We ran r2SCAN+rVV10 on CsBiTe [P4/nmm] and found that its net magnetic moment is 0.00 μB per formula unit.
We ran r2SCAN+rVV10 on Ba$_{2}$YO$_{3}$ [No. 164] and found that its magnetic moment is 0.00 μB per formula unit.